Q: What does anisotropic Eliashberg theory in r2SCAN give for Nb2B2C (R-3m)?
A: The anisotropic Eliashberg Tc (r2SCAN) is 12.0 K.